Formula & Symmetry & Functional & Average of the 6 shortest interatomic distances from the In site [Å] \\
\hline
In$_2$Si$_2$O$_7$ & P2$_1$/c, #14 & r²SCAN & 2.182 \\